Computed values

* Mg4Ag2Al (#166): r²SCAN interband ε2 (0.5 eV) 61, interband ε2 (0.75 eV) 42, interband ε2 (1 eV) 30, interband ε2 (1.25 eV) 27, interband ε2 (1.5 eV) 26, interband ε2 (2 eV) 30
* C16H19OP (#4): r2SCAN+rVV10 energy above hull 114 meV/atom, cohesive energy 4.84 eV/atom, density 1.28 g/cm³
* Al2Ni3In (R-3m): PBEsol (remark: without LO-TO splitting) highest zone-center phonon 385 cm-1
* glassy Si–N (51.2 at.% Si and 48.8 at.% N, ρ = 3.1 g/cm³): r2SCAN+rVV10 (remark: a learned potential made the glass; this method failed its lab check; its conductivities tend to be low) Allen-Feldman thermal conductivity at 300 K 1.29 W/(m K), thermal diffusivity at 300 K 0.603 mm²/s
* TiCoZn2 (#11): r²SCAN field gradient Vzz (Ti) -2.43 ×10²¹ V/m², field gradient's asymmetry (Ti) 0.37, quadrupole coupling size (Ti) 14.5 MHz, highest NQR line (Ti) 3.07 MHz, field gradient Vzz (Co) 1.79 ×10²¹ V/m², field gradient's asymmetry (Co) 0.58
* Sr6AlFeO2 (#225), -1.5% [111] uniaxial strain: MACE-MPA-0 (machine-learned potential) lowest optical phonon at the zone centre (negative if imaginary) -34.51 cm⁻¹
* Tl2TcCl2F4 (#12): r²SCAN sizes of spin moments (with spin-orbit coupling, Tc) 1.68 μB
* RaMn2P2 (#139): r²SCAN nearest neighbours (Mn–P) 2.45 Å, nearest neighbours (Ra–P) 3.50 Å
* CsBaVS4 (#62): r2SCAN+rVV10 shifted to the HSE06 gap theoretical onset above band gap 0.15 eV, onset of direct absorption at 10 per μm 2.84 eV, direct absorption at 589 nm 0.00 per μm, efficiency of an ideal solar cell 0.5 μm thick by direct absorption 11.3 %
* Ga2O3(100) (β-gallia type) with an Au(111) overlayer: r2SCAN+rVV10 spacing 2.69 Å
* Cu2Be2O5 (#6): r²SCAN (remark: the magnetic order is undecided) magnetic moment 0.02 μB/atom
* Ti2Ni9Rh (#123): r²SCAN nearest neighbours (Ni–Ni) 2.52 Å, nearest neighbours (Ni–Rh) 2.52 Å, nearest neighbours (Ti–Ni) 2.52 Å